DFT results

## normal spinel Mg₂TiO₄
r2SCAN results
total magnetic moment per formula unit: 0.00 μB

## Cu2TiTe3 [C2/m]
r2SCAN+rVV10 results
total magnetic moment per formula unit: 0.00 μB

## Li₃Mg₄Ti₂Nb₃Ag₆Sn₂ [P4/mmm]
r2SCAN results
total magnetic moment per formula unit: 0.00 μB

## WFe2Pt [I-4m2]
HSE06 results
total magnetic moment per formula unit: 3.92 μB

## lithium manganese arsenide (LiMnAs) [P4/nmm]
PBEsol results
remark: not the ground state
total magnetic moment per formula unit: 2.70 μB

## C14 Laves phase NbFe₂
r2SCAN results
total magnetic moment per formula unit: 4.43 μB

## GdLiS2 [R-3m]
MS1 results
remark: other calculations of this phase find no net moment
total magnetic moment per formula unit: 7.0 μB

## tungsten vanadium oxide (WVO₄) [Pmn2₁]
PBE results
remark: another spin order may be lower
total magnetic moment per formula unit: 1.74 μB

## Mn₂RuC₆N₆ [P-31m]
WC results
total magnetic moment per formula unit: 0.00 μB

## Cs2SiCl6 [Fm-3m]
r2SCAN+rVV10 results
total magnetic moment per formula unit: 0.00 μB

## RbGe₃NbO₉ [P-6c2]
r2SCAN results
total magnetic moment per formula unit: 0.00 μB

## rubidium copper oxide (Rb₂Cu₃O₄) [R-3m]
r2SCAN+U+rVV10 results
remark: the magnetic order is undecided
total magnetic moment per formula unit: 3.00 μB